NbRhCu₄ (#216) by HSE06 (remark: doubtful: it includes the strain energy of another functional's geometry) => formation energy -0.1 eV atom⁻¹
Ti₃VSn₂N₂ (#156) by r2SCAN => formation energy -1.0 eV atom⁻¹
ordered MoS₁.₂Se₀.₈ (#8) by rev-vdW-DF2 (remark: doubtful: it includes the strain energy of another functional's geometry) => formation energy -0.9 eV atom⁻¹
ZrRh₄Al₃ (#166) by r2SCAN => formation energy -1.1 eV atom⁻¹
Fr₂Pd₃NpS₆ (#69) by r2SCAN+rVV10 => formation energy -1.1 eV atom⁻¹
AgGaS2 (P3m1) by PBEsol => formation energy -0.4 eV atom⁻¹ [measured: AgGaS2 (I-42d): formation enthalpy -302.8 kJ/mol, or -0.7846 eV/atom (298 K, EMF)]
Ga₃TeSeS (#8) by r2SCAN (remark: doubtful: it includes the strain energy of another functional's geometry) => formation energy -0.6 eV atom⁻¹
MgFePd₆ (#123) by r2SCAN => formation energy -0.3 eV atom⁻¹
Ba₃LaAl₈ (#160) by r2SCAN => formation energy -0.3 eV atom⁻¹
C8H6O2 (P21/c) by r2SCAN+D3(BJ) => formation energy -0.2 eV atom⁻¹
FeSb(P₂O₇)₂ (#33) by r2SCAN+U => formation energy -2.2 eV atom⁻¹
SnGeMnTe4 (Cm) by rVV10 (remark: doubtful: it includes the strain energy of another functional's geometry) => formation energy -0.1 eV atom⁻¹
NbF₄ (#139) by optB86b-vdW => formation energy -3.0 eV atom⁻¹
LaMgMnH6 (F-43m) by HSE06 => formation energy -0.3 eV atom⁻¹
AgAl2AsSe2 (I-4m2) by r2SCAN+rVV10 => formation energy -0.7 eV atom⁻¹
YZnAsO (#166) by r2SCAN => formation energy -2.0 eV atom⁻¹
Hf₂Au₃ (#139) by HSE06 (remark: doubtful: it includes the strain energy of another functional's geometry) => formation energy -0.5 eV atom⁻¹
Ca₃YS₄ (#65) by r2SCAN => formation energy -2.4 eV atom⁻¹
AgMg2GaSe4 (I-42m) by PBEsol => formation energy -0.8 eV atom⁻¹
C13H14O3 (P-1) by r2SCAN+rVV10 => formation energy -0.2 eV atom⁻¹
NaPbBrF₂ (#99) by r2SCAN => formation energy -2.3 eV atom⁻¹
MoNi₅ (#189) by RPA@r2SCAN => formation energy 0.0 eV atom⁻¹
Sc₁₇CO₆N₁₀ (#12) by r2SCAN => formation energy -2.6 eV atom⁻¹
V6Pd3Ni2Ag (C2/m) by r2SCAN => formation energy 0.0 eV atom⁻¹